The (010) facet of Cd4MgSeTe4 (Cm) (film thickness 4.5 Å) was studied in LDA, where its surface ionization potential equals 5.77 eV.
Within r²SCAN, NiCoMg (Cmcm) is found to have a density of 6.01 g/cm^3, a formation energy with respect to competing phases of 33 meV/atom, a cohesive energy per atom of 3.75 eV/atom and a Fermi-level density of states of 0.55 per eV per atom.
Within GGA-PBEsol, Zn2BeMgTe4 (R3m) (-1.6% isotropic strain within the (10-10) plane) (remark: without LO-TO splitting) is found to have an ω_max(Γ) of 479 cm-1.
Ti7Mg2O15 (P21/m) was studied in r²SCAN+U, where its d_NN(Ti–O) equals 1.82 Å and its d_NN(Mg–O) equals 2.00 Å.
Rh2Ta (I41/amd) was studied in r²SCAN, where its V/N equals 14.9 Å³ per atom.
Within r²SCAN, CaZr2N3 (Immm) is found to have a real part ε_1 of the complex permittivity for 633 nm light of 3.5 and an imaginary dielectric function ε_2(633 nm) of 3.7.
tellurium disulfide (P-3m1) (ISPIN = 1) was studied in r²SCAN+rVV10, where its density equals 4.32 g/cm^3 and its cohesive energy per atom equals 2.80 eV/atom.
An O vacancy (VO) in PZT 40/60 (Pmm2) (2h position, fractional coordinates 0.5, 0.1, 0.89) was studied in HSE (remark: further charges may be stable), where its (0/2+) defect level above the top of the valence band equals 2.78 eV and its (0/2+) defect level below the bottom of the conduction band equals 0.57 eV.